- CaSiN (space group No. 129): DFT (r2SCAN) total magnetic moment per formula unit 0.00 μB
- CrVO4-type VPO4 (space group Cmcm): r2SCAN+U+rVV10 total spin moment 0.00 μB per formula unit
- Mg2MnCu3Sb2As (space group No. 44): DFT (r2SCAN) magnetic moment per formula unit 0.00 μB
- MnFeP2 (space group No. 8): DFT-PBEsol total magnetic moment 0.50 μB per formula unit
- BaRu2O6 (space group No. 162): DFT-PBE total spin moment 0.00 μB/formula unit
- Fe2NiSn3 (space group Cmmm): DFT-PBEsol (remark: other calculations of this phase find no net moment) net magnetic moment 2.79 μB per formula unit
- Ga2MoSe6 (space group P63/mmc): r2SCAN+rVV10 total spin moment per formula unit 0.00 μB
- NbV4CrAu2 (space group P-4m2): DFT (r2SCAN) (remark: the magnetic order is undecided) total spin moment 2.10 μB/formula unit
- L12 ZrRh3: DFT (r2SCAN) magnetic moment 0.00 μB/formula unit
- SnMo2O7 (space group P2/c): r2SCAN+rVV10 net moment per formula unit 0.00 μB
- Gd2MnCl (space group No. 156): DFT-PBE magnetic moment 7.73 μB per formula unit
- Ti2FeCoSi (space group No. 8): DFT (r2SCAN) total spin moment per formula unit 1.66 μB
- Fe3Sn (space group No. 194): DFT-PBEsol net moment 6.58 μB/formula unit
- CrTiHfN3 (space group No. 156): PW91 magnetic moment per formula unit 0.00 μB
- MnNi6 (space group No. 12): HISS (remark: another spin order may be lower) total magnetic moment 9.17 μB/formula unit
- TaNb5Fe2 (space group No. 139): DFT (LDA) (remark: another spin order may be lower) total spin moment per formula unit 0.72 μB
- CoSnSi2 (space group P4/mmm): DFT (r2SCAN) total magnetic moment 1.06 μB/formula unit
- Ca2EuSiO5 (space group No. 99): DFT (r2SCAN) magnetic moment 7.00 μB per formula unit
- FeO (ferrous oxide) (space group No. 225): DFT-PBEsol (remark: other calculations of this phase find no net moment) net magnetic moment 4.00 μB per formula unit
- Na2BaSiO4 (space group No. 121): DFT (r2SCAN) magnetic moment 0.00 μB per formula unit
- Nb4Cr2RuPd (space group No. 6): rMS-RPBEl (remark: another spin order may be lower) magnetic moment per formula unit 2.75 μB
- CeZn3 (space group Cmcm): DFT (r2SCAN) magnetic moment per formula unit 0.00 μB
- Co3Ni5B4 (space group No. 38): DFT-PBE (remark: doubtful; another spin order may be lower) magnetic moment per formula unit 1.83 μB
- HfVTe4 (space group No. 10): r2SCAN+rVV10 total magnetic moment 1.51 μB/formula unit